{"compound": "monoclinic NpBiK2S4", "space_group": "P2/m", "system": "237Np Mössbauer effect", "method": "r²SCAN+rVV10", "isomer shift against NpAl2 (Np) [mm/s]": 22}